First-principles data

Crystal & Symmetry & Method & Bulk modulus [GPa] \\
\hline
CuMnFeTe4 & P4122 & r2SCAN & 56 \\
LiOsF$_6$ & R$\bar{3}$ & r2SCAN & 18 \\
Cu$_2$RuGa & P4/mmm & r2SCAN & 181 \\
Ba$_4$CaSnNb$_2$O$_{12}$ & R$\bar{3}$m & r2SCAN & 136 \\
VWGe$_4$ & P4/mmm & SevenNet-l3i5 (machine-learned potential) & 137 \\
CoNi$_3$Ge$_2$Si$_2$ & Pm & MACE-MPA-0 (machine-learned potential) & 155 \\
HfSn(PO$_4$)$_2$ & C2/m & r2SCAN & 67 \\
CaPdCu$_4$ & F$\bar{4}$3m & r2SCAN & 113 \\
Hf$_2$Co$_2$Ag & P4/mbm & r2SCAN & 156 \\
Mo$_9$Se$_{11}$ & P6$_3$/m & r2SCAN & 36 \\
Sc$_3$CuAl$_2$ & P4/mmm & r2SCAN & 86 \\
Ru$_2$PtAl$_3$ & Cmmm & r2SCAN & 220 \\